Within r²SCAN, AlGaScFeN$_{4}$ in Pc, monoclinic is found to have a cell volume (Z = 2) of 189.6 Å³.
Within r2SCAN+rVV10, Cu$_{4}$Ni$_{4}$Pd in I4/mmm, tetragonal is found to have a cell volume (Z = 2) of 203.6 Å³ and a volume per atom of 11.31 Å³.
Tl-2201 (Tl-2201) in I4/mmm, tetragonal was studied in PBEsol, where its cell volume equals 344.3 Å³ and its number of atoms in the cell equals 22.
Within PBEsol, B2 PdAl in Pm-3m is found to have a cell volume (2 atoms) of 28.28 Å³.
Within MACE-MPA-0 (machine-learned potential), GaAl$_{2}$Li$_{3}$O$_{6}$ in C2/m, monoclinic is found to have a cell volume of 194.4 Å³ and a number of atoms in the cell of 24.
Within r2SCAN+rVV10, MgCd2ZnSe4 in I-42m is found to have a cell volume (16 atoms) of 419.4 Å³ and a volume per atom of 26.21 Å³.
Rh$_{2}$Ni in I4/mmm, tetragonal was studied in PET-OMat-S (machine-learned potential), where its cell volume equals 78.14 Å³ and its number of formula units Z equals 2.
Within optB86b-vdW, orthorhombic α-copper(I) thiocyanate is found to have a cell volume of 515.8 Å³, a number of atoms in the cell of 32 and a volume per atom of 16.12 Å³.